| Crystal | Space group | Method | Result |
|---|---|---|---|
| HfZr3Sb2As2 | P3m1 | PBEsol | volume of the unit cell 172.3 Å³; number of formula units Z 1; volume per atom 21.53 Å³ |
| Cd3Hg2S2Te3 | Cm | r2SCAN | volume of the unit cell 623.6 Å³; number of formula units Z 2; volume per atom 31.18 Å³ |
| L12 LaSn3 | Pm-3m | PET-OMAD-S (machine-learned potential) | volume of the unit cell (4 atoms) 106.4 Å³ |
| NbP (niobium monophosphide) | I41md | PET-MAD-S 1.6 (machine-learned potential) | volume of the unit cell 127.9 Å³; number of formula units Z 4 |
| molybdenum tungsten oxide (MoW3O12) | P4 | r2SCAN+rVV10 | volume of the unit cell 212.7 Å³; number of formula units Z 1; volume per atom 13.29 Å³ |
| Cu4Pb2SeSTe4 | Cm | PBEsol | volume of the unit cell 639.5 Å³; number of formula units Z 2 |
| strontium titanium ruthenium oxide (Sr2TiRuO6) | P4/mmm | r2SCAN | volume of the unit cell 119.5 Å³; number of atoms in the cell 10; volume per atom 11.95 Å³ |
| chromium gold selenide (CrAuSe4) | P2/m | HSE06 | volume of the unit cell (6 atoms) 136.5 Å³; volume per atom 22.74 Å³ |